Calculated properties

compound, space group, system, theory, remark, electron work function [eV]
BaZn2Sn2, P4/nmm, "(001) surface, ending in Zn over 2 Sn", r2SCAN, -, 3.76
MnCoAl12 (011), Amm2, "Al termination above 2 Al, 2 Al, Al and Co", r2SCAN, -, 4.44
Ag7ZnF12 (10-11), R-3, F termination above F and AgF, r2SCAN, -, 6.84
FeB2, Pnma, "(110) surface, ending in B over FeB", r2SCAN, -, 4.64
HgSb2, I41/amd, "(110) surface, 10.3 Å film", rMS-RPBEl, -, 4.28
Ag5Se4 (101), I4/m, 11.8 Å thick film, HSE06, "doubtful: the cells may differ in a second way, such as a distortion that only some of them made, so their differences needn't come from the stated change", 5.54
Zr10NiSnSb4 (100), I422, treated as non-magnetic, r2SCAN, -, 4.00
Nb7B4C4 (101), Immm, B termination above Nb and C, r2SCAN, -, 3.89
La2SnSe, I41/amd, (101) surface, r2SCAN+rVV10, -, 2.99
V2GaC (11-20), R3m, 7.2 Å thick film, r2SCAN, -, 3.66
Pd3Cu7, C2/m, "(100) surface, 12.9 Å film", PBEsol, -, 4.58
K2GeH2, P-1, (02-1) surface, r2SCAN, -, 2.36
Sr2Au6Ge3 (10-14), R-3c, -, r2SCAN, -, 3.32
TaPt2, -, "(001) film, about 8 Å thick ({11-20} on the underlying hexagonal axes), with Al for the outermost Ta", HSE06, doubtful: this k-mesh is coarse for a metal, 4.59
Ca2Pd3Ge (01-12), R-3m, PdGe termination above Ca, r2SCAN, -, 4.02
PtIn5 (110), I4/mcm, 3.5 Å thick film, PBEsol, -, 4.03